Calculated properties

formula; functional; shortest nearest-neighbour distance across the interface [angstrom]; interface dipole [eV]
P4/mbm Mo3B2(201) on F-43m CdSe(110); r2SCAN+rVV10; 2.59; 0.324